compound; symmetry; case; method; result
CoCu2Sn2; P3m1; at 16 GPa; MACE-MPA-0 (machine-learned potential); lowest optical phonon at the zone centre (negative if imaginary) 109.2 cm⁻¹
CaAu₅Si₂; Immm; -; HSE06; lowest optical phonon at the zone centre (negative if imaginary) 25.03 cm⁻¹
LiMg₂AlO₄; I4̄2m; -; PBEsol; "lowest optical phonon at the zone centre (negative if imaginary) 262.7 cm⁻¹; mean electronic relative permittivity 2.956; long-wavelength refractive index (mean over directions) 1.719; birefringence (extraordinary less ordinary index) 0.017"
CuAgCdSnS₄; I4̄; -; GAM; lowest optical phonon at the zone centre (negative if imaginary) 49.97 cm⁻¹